Simulation summary

| compound | symmetry | case | functional | work function [eV] |
|---|---|---|---|---|
| CoAl₃(100) | P4₂/mnm | 9.3 Å film | OFR2 | 4.23 |